Calculated properties

r²SCAN predicts that NiHgIn4 (Cmmm) has a fraction of incident solar radiation absorbed by a flat surface of 31 %, a −ε_1/ε_2 at 633 nm of 0.53, a R at 633 nm of 70 %, a visible light transmittance of a film 10 nm thick of 15 %, a ΔR between polarizations at 633 nm of 8 points and an imaginary part of the interband dielectric function averaged over 800–2500 nm of 55.9.

r²SCAN predicts that umangite (Cu3Se2) has a fraction of incident solar radiation absorbed by a flat surface of 66 % and a principal plasma energy ratio ħω_p,mid/ħω_p,max of 1.